DFT results

Ho2RhSi3 [P63/mmc]
functional: r2SCAN
energy above the hull (EAH): 0.0 meV atom⁻¹
electronic density of states at the Fermi level N(EF): 0.25 per eV per atom
unenhanced Sommerfeld coefficient γ: 3.54 mJ/(mol K²)
crystallographic density Dx: 7.67 g/cm3

In₄Bi [C2/m]
functional: r2SCAN+rVV10
atomization energy per atom: 2.60 eV per atom
electronic density of states at the Fermi level N(EF): 0.42 per eV per atom
unenhanced Sommerfeld coefficient γ: 4.90 mJ/(mol K²)
crystallographic density Dx: 8.05 g/cm3
formation energy with SOC: 0.022 eV per atom

Zr₅Au₃B [P6₃/mcm]
functional: r2SCAN
energy above the hull (EAH): 0.0 meV atom⁻¹
atomization energy per atom: 5.61 eV per atom
electronic density of states at the Fermi level N(EF): 0.81 per eV per atom
unenhanced Sommerfeld coefficient γ: 17.19 mJ/(mol K²)
crystallographic density Dx: 10.35 g/cm3
formation energy with SOC: -0.657 eV per atom

CsRbCa2Bi2 [P4mm]
functional: r2SCAN+rVV10
Cv(50 K): 91.8 J/(mol K)
Cv(100 K): 126.0 J/(mol K)
Cv(200 K): 142.8 J/(mol K)
Cv(298 K): 146.4 J/(mol K)
Cv(600 K): 148.8 J/(mol K)
Cv(1000 K): 149.4 J/(mol K)